First-principles data

Crystal	Symmetry	Functional	Result
Zr3TaC2N2	R-3m	rev-vdW-DF2	cell volume V (hexagonal axes, Z = 3) 286.7 Å³; volume per atom 11.95 Å³
K2Ca2SbBi	P4mm	DFT-r2SCAN	volume of the conventional unit cell 240.2 Å³; number of formula units Z 1; volume per atom 40.04 Å³
Sr2PI	R-3m	DFT-r2SCAN	unit-cell volume (hexagonal axes, 12 atoms) 417.7 Å³
HfGeZrTiO8	P2	DFT-PBE	unit cell volume (Z = 1) 154.0 Å³
InGa2AlSb4	I-4	DFT (LDA)	cell volume 468.9 Å³; number of formula units Z 2; volume per atom 29.31 Å³
Pt2Al3	P-3m1	DFT-PBEsol	volume of the unit cell (5 atoms) 79.40 Å³
full-Heusler MnPd2Ge	-	DFT-PBEsol	unit cell volume (16 atoms) 229.2 Å³
CaMgS2O8	P-3m1	MACE-MPA-0 (machine-learned potential)	conventional cell volume 154.5 Å³; number of formula units Z 1
NaAs4S6Br	C2/m	HSE06+D3	unit-cell volume (24 atoms) 581.5 Å³; volume per atom 24.23 Å³
WTeSe	C2/m	optB86b-vdW	volume of the unit cell 285.1 Å³; number of formula units Z 4
Ga3Al3NSb5	P3m1	DFT-PBE	unit cell volume 328.3 Å³; number of formula units Z 1
Ti2MoNbRu4	P4/mmm	DFT-HSE06	unit-cell volume (Z = 1) 117.2 Å³; volume per atom 14.64 Å³
AgPb2ReO6	P-1	DFT-r2SCAN	unit cell volume 359.8 Å³; number of atoms in the cell 20
CaNiGe	P4/nmm	DFT-r2SCAN	unit cell volume 114.3 Å³; number of atoms in the cell 6; volume per atom 19.05 Å³
GaBiS	C2/m	rev-vdW-DF2	volume of the unit cell (Z = 4) 323.8 Å³; volume per atom 26.98 Å³
ZnWO4 (zinc tungstate)	P-1	DFT-r2SCAN	volume of the conventional unit cell 132.4 Å³; number of atoms in the cell 12; volume per atom 11.03 Å³